Computed values

When YFeNi4 (F-43m) is calculated with PET-OMat-S (machine-learned potential), the volume of the unit cell (Z = 4) is 325.0 Å³. We ran SCAN on B1 CdSe and found that its cell volume V is 183.8 Å³ and its number of atoms in the cell is 8. We ran HSE06 on GaAlPN (I4̄m2, no. 119) and found that its unit-cell volume (Z = 4) is 205.4 Å³ and its volume per atom is 12.84 Å³. We ran r2SCAN+U on ReTi₂LaSrKO₉ (P3m1, no. 156) and found that its unit cell volume (15 atoms) is 182.1 Å³. We ran r2SCAN on Mg4RhCu3 (P4/mmm) and found that its volume of the unit cell is 120.3 Å³ and its number of formula units Z is 1. We ran PBEsol on Ta₂Li₂O₃Te₃ (R3, no. 146) and found that its unit cell volume (hexagonal axes) is 552.0 Å³ and its number of atoms in the cell is 30. We ran PET-OMat-S (machine-learned potential) on Ba2ZrVO6 (P4/mmm) and found that its conventional cell volume is 140.0 Å³ and its number of atoms in the cell is 10. We ran PET-OMAD-S (machine-learned potential) on AlYN₂ (C2/m, no. 12) and found that its conventional cell volume is 185.2 Å³, its number of formula units Z is 4 and its volume per atom is 11.57 Å³. We ran r2SCAN on Ta₄Ir₄Rb₃CsO₂₄ (C2, no. 5) and found that its conventional cell volume is 1099 Å³ and its number of formula units Z is 2. When NiMn₃Co₄B₄ (Amm2, no. 38) is calculated with SevenNet-0 (machine-learned potential), the unit cell volume is 212.9 Å³, the number of formula units Z is 2 and the volume per atom is 8.870 Å³. We ran r2SCAN+U on Ti₇LaO₁₂ (P1, no. 1) and found that its volume of the unit cell (Z = 1) is 220.2 Å³. We ran MACE-MPA-0 (machine-learned potential) on Ba2CdB2O6 (R-3m) and found that its conventional cell volume (hexagonal axes) is 469.7 Å³ and its number of atoms in the cell is 33. When TiN is calculated with r2SCAN+D4, the volume of the conventional unit cell (Z = 4) is 75.12 Å³ and the volume per atom is 9.390 Å³. When AgCrTaO5 (C2/c) is calculated with PBE+U, the conventional cell volume is 452.8 Å³ and the number of formula units Z is 4. We ran HSE06 on Ga₂Se₂Te (I4₁md, no. 109) and found that its volume of the conventional unit cell is 590.4 Å³, its number of atoms in the cell is 20 and its volume per atom is 29.52 Å³. When GeScSbS₄ (I4̄m2, no. 119) is calculated with PET-MAD-S 1.6 (machine-learned potential), the conventional cell volume is 309.2 Å³ and the number of atoms in the cell is 14.